Simulation summary

Q: What does DFT (LDA) give for Si5C4Ge (space group R3m, no. 160)?
A: The unit cell volume (hexagonal axes) is 361.1 Å³ and the number of formula units Z is 3.

Q: What does DFT-PBEsol give for RuPd5 (space group P-62m, no. 189)?
A: The unit cell volume is 86.17 Å³ and the number of atoms in the cell is 6.

Task: estimate the PET-OMAD-S (machine-learned potential) result for calcite-type InBO3 (space group R-3c, no. 167).
Answer: unit cell volume (hexagonal axes, Z = 6) 315.2 Å³

Q: What does WC give for HfSiO4 (space group P-6m2)?
A: The unit cell volume (Z = 2) is 279.7 Å³ and the volume per atom is 23.31 Å³.

Q: What does PET-OMat-S (machine-learned potential) give for Pd3CoB4 (space group Pm, no. 6)?
A: The unit cell volume (8 atoms) is 79.94 Å³ and the volume per atom is 9.993 Å³.

Task: estimate the DFT-r2SCAN result for ilmenite MgTiO3.
Answer: unit cell volume (hexagonal axes, 30 atoms) 306.0 Å³

Task: estimate the MS0 result for SrYPt2Zn (space group F222, no. 22).
Answer: unit cell volume 455.0 Å³ and number of formula units Z 4

Q: What does r2SCAN+rVV10 give for La2CoTiS5 (space group Cmc21, no. 36)?
A: The unit cell volume (36 atoms) is 729.0 Å³ and the volume per atom is 20.25 Å³.

Q: What does DFT-PBE give for SnSiGe2 (space group C2/m, no. 12)?
A: The unit cell volume is 410.9 Å³, the number of formula units Z is 4 and the volume per atom is 25.68 Å³.

Q: What does DFT-HSE06 give for Co3Ni2Si5 (space group P4/mmm, no. 123)?
A: The unit cell volume is 106.6 Å³ and the number of formula units Z is 1.

Q: What does DFT-r2SCAN give for Ba2PtH2S (space group P-6m2, no. 187)?
A: The unit cell volume is 145.2 Å³ and the number of atoms in the cell is 6.

Task: estimate the r2SCAN+rVV10 result for CsCl-type MgRh (space group Pm-3m).
Answer: unit cell volume 29.22 Å³ and number of formula units Z 1

Q: What does PBE+D3 give for SrCeO3 (space group P3m1, no. 156)?
A: The unit cell volume is 77.03 Å³ and the number of atoms in the cell is 5.

Q: What does DFT-r2SCAN give for FeNi3 (space group P4/mmm)?
A: The unit cell volume is 43.43 Å³ and the number of atoms in the cell is 4.

Q: What does DFT (LDA) give for Au3Cu2BiIn2Sn (space group P3m1)?
A: The unit cell volume (Z = 1) is 191.6 Å³.

Q: What does PET-OMAD-S (machine-learned potential) give for CsRb2As (space group Fm-3m)?
A: The unit cell volume is 603.2 Å³ and the number of atoms in the cell is 16.

Task: estimate the DFT-r2SCAN result for LuAg4 (space group I4/m, no. 87).
Answer: unit cell volume (10 atoms) 186.1 Å³ and volume per atom 18.61 Å³

Task: estimate the MACE-MPA-0 (machine-learned potential) result for AgZn2InSe4 (space group Cm, no. 8).
Answer: unit cell volume 421.1 Å³ and number of atoms in the cell 16

Task: estimate the r2SCAN+rVV10 result for CrIr3 (space group P63/mmc).
Answer: unit cell volume (Z = 2) 108.4 Å³

Q: What does DFT-r2SCAN give for TiNiSb (space group F-43m)?
A: The unit cell volume (12 atoms) is 206.5 Å³.

Q: What does DFT-r2SCAN give for BeSnN2 (space group I-42d, no. 122)?
A: The unit cell volume is 176.2 Å³, the number of atoms in the cell is 16 and the volume per atom is 11.01 Å³.

Task: estimate the DFT-r2SCAN result for Mg2PtCu (space group Fm-3m).
Answer: unit cell volume (16 atoms) 245.1 Å³

Q: What does DFT-r2SCAN give for GeSiO4 (space group P321)?
A: The unit cell volume (12 atoms) is 200.6 Å³.

Q: What does r2SCAN0 give for Ba24CuHf5O36 (space group P-1, no. 2)?
A: The unit cell volume is 1184 Å³ and the number of formula units Z is 1.

Q: What does SevenNet-l3i5 (machine-learned potential) give for hexagonal ScRuSi?
A: The unit cell volume (9 atoms) is 139.2 Å³ and the volume per atom is 15.47 Å³.

Q: What does DFT-r2SCAN give for W2TaC3 (space group P-6m2, no. 187)?
A: The unit cell volume is 64.46 Å³, the number of formula units Z is 1 and the volume per atom is 10.74 Å³.

Task: estimate the DFT-PBEsol result for TiGe (space group F-43m).
Answer: unit cell volume (Z = 4) 191.2 Å³

Task: estimate the r2SCAN+rVV10 result for Zr4S2Se3Te3 (space group P3m1).
Answer: unit cell volume 323.0 Å³ and number of formula units Z 1

Task: estimate the PET-OMAD-S+D3(BJ) (machine-learned potential) result for Ga4As2PSb (space group I-4, no. 82).
Answer: unit cell volume 361.2 Å³, number of formula units Z 2 and volume per atom 22.57 Å³

Task: estimate the DFT-PBE result for Ta2Ni3Ga (space group P63/mmc).
Answer: unit cell volume 161.6 Å³ and number of formula units Z 2

Task: estimate the DFT-PBEsol result for ordered PtNiGe0.75Si1.25 (space group Pm, no. 6).
Answer: unit cell volume 222.1 Å³ and number of atoms in the cell 16

Task: estimate the SevenNet-l3i5 (machine-learned potential) result for C15 NbCo2.
Answer: unit cell volume (24 atoms) 306.9 Å³